{"formula": "ordered In₀.₆Al₀.₄N", "sg": "I-4m2, no. 119", "xc": "PBEsol+D3(BJ)", "unit cell volume (20 atoms) [Å³]": 260.9, "volume per atom [Å³]": 13.04}
{"formula": "Li₂In₂SiSe₆", "sg": "Cc, no. 9", "xc": "r2SCANh", "conventional cell volume [Å³]": 1133, "number of atoms in the cell": 44}
{"formula": "MgAt₂", "sg": "I-42d, no. 122", "xc": "GGA-PBEsol", "unit-cell volume (Z = 4) [Å³]": 516.8}
{"formula": "CuAl₃Sb₂Se₂", "sg": "P-4m2, no. 115", "xc": "HSE", "unit cell volume (Z = 1) [Å³]": 204.2, "volume per atom [Å³]": 25.53}